First-principles data

Ru3Zn (P-6m2); PET-OMat-S (machine-learned potential); lowest optical phonon frequency at Γ (imaginary shown as negative) 87.52 cm⁻¹
Cu2GeSe3TeZn (Amm2, #38); DFT (r2SCAN); ΔE_f -0.37 eV per atom
B6Ba3Rh8 (Fmmm, #69); DFT (r2SCAN); Ba 5p electron count per atom (filled states) 5.9; centroid of the occupied Ba 5p PDOS (E_F = 0) -13.24 eV; Rh 4d electron count per atom (filled states) 8.3; centroid of the occupied Rh 4d PDOS (E_F = 0) -3.01 eV; B 2p electron count per atom (filled states) 2.4; centroid of the occupied B 2p PDOS (E_F = 0) -3.82 eV
Al3PSb2 (P3m1, #156); hybrid DFT (HSE06); calculated direct band gap 0.685 eV
BaCaO6SrTc (I-4, #82); WC; density of electronic states g(E) within roughly 0.4 eV on either side of the Fermi level 0.532 states/eV per atom
NaLi2SeCl (I4mm); DFT (LDA); mean atomic volume 20.5 Å^3/atom
Ba2CaReO6 (Fm-3m), Rb substituting for Ba, 1 in 8; OFR2 (remark: doubtful: it includes the strain energy of another functional's geometry); ΔE_sub 2.12 eV
LaYO2Te (I4mm), (105) surface; DFT (r2SCAN); specific surface energy 0.80 J m-2
MoRuSi (P-6m2, #187); mBEEF; ΔE_f -0.32 eV per atom
tetradymite-type Sb2SeTe2 (R-3m, #166), antisite Te on the Se sublattice, under the most favorable growth conditions for the defect; r²SCAN+rVV10 with HSE06 band edges; E_form (E_F at midgap) 0.14 eV
NiC2N4H2 (Pnnm); DFT (r2SCAN); root-mean-square displacement of nitrogen atoms along a at 298 K 0.116 Å; root mean square displacement (RMSD) of N along the crystallographic b axis at 298 K 0.093 Å; root mean square atomic displacement (N, ∥ c, 298 K) 0.128 Å; root-mean-square displacement of hydrogen atoms along a at 298 K 0.157 Å; root mean square displacement (RMSD) of H along the crystallographic b axis at 298 K 0.126 Å; root mean square atomic displacement (H, ∥ c, 298 K) 0.205 Å
IrNbPb (F-43m, #216), fixed NbIrSn cell; GW (G0W0@PBEsol); calculated direct band gap 1.883 eV
(013)-oriented Mg2N5Zr3 surface (Immm, #71); DFT-PBEsol; vacuum work function 2.35 eV
Al2Pd5Pt5 (C2/m, #12); DFT (r2SCAN); mean Bader basin volume V_Bader of Pd 15.2 Å^3; mean Bader basin volume V_Bader of Pt 18.2 Å^3; mean Bader basin volume V_Bader of Al 5.2 Å^3
ZrSiSe(001) (P4/nmm) on Zr(0001) (P63/mmc), coincidence cell 3; r²SCAN+rVV10; work per unit area to separate the interface into two free surfaces 2.26 J m-2; minimum atom–atom distance between film and substrate 2.54 Å; contact potential V_c 0.566 eV
Ni2Sn2Sb (P21/m); DFT (r2SCAN); density of electronic states g(E) within roughly 0.2 eV on either side of the Fermi level 0.399 states/eV per atom
NaCu2UBr8 (P-1); r²SCAN+U; electron effective mass m* 9.40 m₀
AlCuHg2Se4 (I-4, #82), Mg-for-Cu substitution; hybrid DFT (HSE06); ε(+1/0) − E_v 0.87 eV; E_c − ε(+1/0) 0.00 eV
AlO5SrTa (C2/c, #15); DFT (r2SCAN); crystal density 5.87 g cm⁻³; atomization energy per atom 6.76 eV per atom
AgMg2GaS4 (Pmn21), temperature: 300; r²SCAN+rVV10; r2SCAN BTE lattice thermal conductivity along c at 300 K 2.73 W m-1 K-1
CdHgSe2 (Cm, #8), under biaxial strain of +1.5% in the (001) plane, other dimensions fixed; DFT-PBEsol; lowest optical phonon frequency at Γ (imaginary shown as negative) 23.99 cm⁻¹
Na9Ir8O24 (R-3); DFT (r2SCAN); crystal density 6.96 g cm⁻³; energy above the convex hull of competing phases 23 meV per atom
MgCr2F12 (P-1); r²SCAN+U+rVV10; V_zz(Mg) -0.48 ×10²¹ V/m²; (V_xx − V_yy)/V_zz at the Mg site 0.90; Mg quadrupolar coupling constant C_Q (absolute value) 2.33 MHz; highest-frequency Mg NQR line 0.627 MHz; V_zz(Cr) 10.7 ×10²¹ V/m²; (V_xx − V_yy)/V_zz at the Cr site 0.45
CoMn2Ru (P4/mmm, #123), ruthenium-99 Mössbauer spectra; DFT (r2SCAN); δ_IS (Ru, rel. to Ru metal) -0.03 mm/s; ruthenium nuclear quadrupole coupling e²Qq -0.07 mm/s; V_zz(Ru) -0.91 ×10²¹ V/m²; (V_xx − V_yy)/V_zz at the Ru site 0.00
CNbSe2Ta (P3m1, #156); r²SCAN+rVV10; imaginary part of the interband dielectric function at 3 eV 13; imaginary part of the interband dielectric function at 5 eV 11
FeBr2·4H2O (P21/c, #14); r²SCAN+U+rVV10 (remark: without LO-TO splitting); top zone-centre optical mode 3597 cm⁻¹
Ba2ZnF6 (I4/mmm); DFT (r2SCAN); ΔE_f -3.66 eV per atom
Rb3H2I (P-3m1); r²SCAN+rVV10 shifted to the HSE06 gap; refractive index n (λ → ∞) 1.67; ion-clamped dielectric constant 2.78; refractive index at a wavelength of 589 nm 1.71; birefringence in the long-wavelength limit 0.024; 589 nm birefringence 0.028; Abbe no. 21
Cu3Mg3P4 (P-43m, #215); DFT (LDA); mean atomic volume 17.0 Å^3/atom
AsCsNiO4 (R-3, #148); hybrid DFT (HSE06); Λ at κ_cum/κ_L = 0.5 (HSE06 phonon BTE, 300 K) 45.9 nm; Γ_4ph/Γ_total of heat-carrying modes (300 K, BTE, HSE06) 6.2 %
Au6InSc (C2/m, #12); hybrid DFT (HSE06); calculated energy band gap 0.00 eV
GdTe6Tl9 (I4/m, #87); r²SCAN+rVV10; elastic modulus c16 1.3 GPa